DFT results

## SrPdCuAl5 (space group Imm2, orthorhombic)
r²SCAN results
reflectivity at 450 nm: 61 %
reflectivity at 550 nm: 60 %
reflectivity at 633 nm: 56 %
reflectivity at 650 nm: 56 %

## YbMgAu (space group Pnma, orthorhombic)
r²SCAN results
reflectivity at 450 nm: 67 %
reflectivity at 550 nm: 69 %
reflectivity at 633 nm: 66 %
reflectivity at 650 nm: 68 %

## CaYMg2 (space group P4/mmm, tetragonal)
r²SCAN results
reflectivity at 450 nm: 46 %
reflectivity at 550 nm: 49 %
reflectivity at 633 nm: 57 %
reflectivity at 650 nm: 59 %

## HfRhGe (space group Pnma, orthorhombic)
r²SCAN results
reflectivity at 450 nm: 47 %
reflectivity at 550 nm: 50 %
reflectivity at 633 nm: 53 %
reflectivity at 650 nm: 54 %

## Ni5Ga6 (space group Immm, orthorhombic)
r²SCAN results
reflectivity at 450 nm: 40 %
reflectivity at 550 nm: 50 %
reflectivity at 633 nm: 48 %
reflectivity at 650 nm: 48 %

## ZrAuGaAl (space group Pmmm)
r²SCAN results
reflectivity at 450 nm: 50 %
reflectivity at 550 nm: 49 %
reflectivity at 633 nm: 51 %
reflectivity at 650 nm: 51 %

## La2IrZn7 (space group P-4m2, tetragonal)
r²SCAN results
reflectivity at 450 nm: 56 %
reflectivity at 550 nm: 58 %
reflectivity at 633 nm: 62 %
reflectivity at 650 nm: 63 %

## Ag2ZnGa2 (space group Cmc21)
r²SCAN results
reflectivity at 450 nm: 73 %
reflectivity at 550 nm: 71 %
reflectivity at 633 nm: 73 %
reflectivity at 650 nm: 74 %

## Mg2Ni12Si7 (space group P-6)
r²SCAN results
reflectivity at 450 nm: 53 %
reflectivity at 550 nm: 53 %
reflectivity at 633 nm: 56 %
reflectivity at 650 nm: 57 %

## Mg3Ir4Al7 (space group C2/m, monoclinic)
r²SCAN results
reflectivity at 450 nm: 40 %
reflectivity at 550 nm: 41 %
reflectivity at 633 nm: 46 %
reflectivity at 650 nm: 49 %

## Y5Ni2Bi (space group I4/mcm, tetragonal)
r²SCAN results
reflectivity at 450 nm: 41 %
reflectivity at 550 nm: 48 %
reflectivity at 633 nm: 53 %
reflectivity at 650 nm: 53 %

## Sc2AuC (space group P63/mmc, hexagonal)
r²SCAN results
reflectivity at 450 nm: 55 %
reflectivity at 550 nm: 53 %
reflectivity at 633 nm: 48 %
reflectivity at 650 nm: 47 %

## Pt6CuGa (space group Fm-3m)
r²SCAN results
reflectivity at 450 nm: 62 %
reflectivity at 550 nm: 66 %
reflectivity at 633 nm: 60 %
reflectivity at 650 nm: 60 %

## HfCo3B (space group Pm-3m, cubic)
r²SCAN results
reflectivity at 450 nm: 52 %
reflectivity at 550 nm: 53 %
reflectivity at 633 nm: 49 %
reflectivity at 650 nm: 51 %

## MnN (space group P63/mmc)
r²SCAN results
reflectivity at 450 nm: 41 %
reflectivity at 550 nm: 43 %
reflectivity at 633 nm: 45 %
reflectivity at 650 nm: 45 %

## CaZrB4 (space group P6/mmm, hexagonal)
r²SCAN results
reflectivity at 450 nm: 41 %
reflectivity at 550 nm: 41 %
reflectivity at 633 nm: 33 %
reflectivity at 650 nm: 32 %

## TaV3Ga2 (space group C2/m)
r²SCAN results
reflectivity at 450 nm: 53 %
reflectivity at 550 nm: 54 %
reflectivity at 633 nm: 54 %
reflectivity at 650 nm: 54 %

## SrMgSn6 (space group Amm2, orthorhombic)
r²SCAN results
reflectivity at 450 nm: 70 %
reflectivity at 550 nm: 66 %
reflectivity at 633 nm: 66 %
reflectivity at 650 nm: 67 %

## La2ScPd9 (space group P4/mmm)
r²SCAN results
reflectivity at 450 nm: 53 %
reflectivity at 550 nm: 52 %
reflectivity at 633 nm: 50 %
reflectivity at 650 nm: 50 %

## LaAgGa3 (space group I-4m2, tetragonal)
r²SCAN results
reflectivity at 450 nm: 58 %
reflectivity at 550 nm: 58 %
reflectivity at 633 nm: 55 %
reflectivity at 650 nm: 54 %

## SrInBi (space group Pnma, orthorhombic)
r2SCAN+rVV10 results
reflectivity at 450 nm: 50 %
reflectivity at 550 nm: 50 %
reflectivity at 633 nm: 46 %
reflectivity at 650 nm: 45 %

## SrAg7Al5 (space group Imm2, orthorhombic)
r²SCAN results
reflectivity at 450 nm: 66 %
reflectivity at 550 nm: 67 %
reflectivity at 633 nm: 68 %
reflectivity at 650 nm: 69 %

## Ca2Cu7Ga3 (space group P2/m, monoclinic)
r²SCAN results
reflectivity at 450 nm: 52 %
reflectivity at 550 nm: 61 %
reflectivity at 633 nm: 75 %
reflectivity at 650 nm: 77 %

## Pu(BH4)2 (space group R-3m, rhombohedral)
r²SCAN results
reflectivity at 450 nm: 9 %
reflectivity at 550 nm: 9 %
reflectivity at 633 nm: 11 %
reflectivity at 650 nm: 11 %

## La2Ag2GeSi (space group P-6m2, hexagonal)
r²SCAN results
reflectivity at 450 nm: 42 %
reflectivity at 550 nm: 43 %
reflectivity at 633 nm: 49 %
reflectivity at 650 nm: 51 %

## Ca5Au4Ga (space group P4/mmm, tetragonal)
r²SCAN results
reflectivity at 450 nm: 42 %
reflectivity at 550 nm: 50 %
reflectivity at 633 nm: 67 %
reflectivity at 650 nm: 71 %

## TaRh6Pt2 (space group C2/m, monoclinic)
r²SCAN results
reflectivity at 450 nm: 67 %
reflectivity at 550 nm: 69 %
reflectivity at 633 nm: 73 %
reflectivity at 650 nm: 73 %

## Pd3Ag2Ga (space group Cmmm, orthorhombic)
r²SCAN results
reflectivity at 450 nm: 55 %
reflectivity at 550 nm: 55 %
reflectivity at 633 nm: 61 %
reflectivity at 650 nm: 63 %

## La3SbP2 (space group Immm)
r2SCAN+rVV10 results
reflectivity at 450 nm: 34 %
reflectivity at 550 nm: 32 %
reflectivity at 633 nm: 34 %
reflectivity at 650 nm: 35 %

## MgTaRu2 (space group Fm-3m, cubic)
r²SCAN results
reflectivity at 450 nm: 47 %
reflectivity at 550 nm: 48 %
reflectivity at 633 nm: 52 %
reflectivity at 650 nm: 51 %

## Mg8PtAu2 (space group C2/m, monoclinic)
r²SCAN results
reflectivity at 450 nm: 73 %
reflectivity at 550 nm: 75 %
reflectivity at 633 nm: 69 %
reflectivity at 650 nm: 68 %

## TiNb6Pt (space group Amm2, orthorhombic)
r²SCAN results
reflectivity at 450 nm: 57 %
reflectivity at 550 nm: 64 %
reflectivity at 633 nm: 68 %
reflectivity at 650 nm: 69 %